* C14H22O8P2S2 [P-1, no. 2]: r2SCAN+rVV10 shifted to the HSE06 gap static refractive index n(0) 1.74, clamped-ion dielectric permittivity ε(∞) 3.03, index of refraction at 589 nm 1.79, optical anisotropy Δn in the long-wavelength limit 0.249, double refraction for 589 nm light 0.295, Abbe number 21
* Tl4I3F [Immm, no. 71]: r2SCAN+rVV10 shifted to the HSE06 gap static refractive index n(0) 2.32, clamped-ion dielectric permittivity ε(∞) 5.40, index of refraction at 589 nm 2.52, optical anisotropy Δn in the long-wavelength limit 0.042, double refraction for 589 nm light 0.053, threshold energy for direct absorption of 1 per micrometer 2.43 eV
* Cs2SeS4 [C2/m, no. 12]: r2SCAN+rVV10 shifted to the HSE06 gap static refractive index n(0) 2.55, clamped-ion dielectric permittivity ε(∞) 6.49, index of refraction at 589 nm 3.07, optical anisotropy Δn in the long-wavelength limit 0.884, double refraction for 589 nm light 1.528, threshold energy for direct absorption of 1 per micrometer 2.34 eV
* KAgSO4 [P31c]: r2SCAN shifted to the HSE06 gap static refractive index n(0) 1.60, clamped-ion dielectric permittivity ε(∞) 2.56, index of refraction at 589 nm 1.61, optical anisotropy Δn in the long-wavelength limit 0.011, double refraction for 589 nm light 0.012, Abbe number 60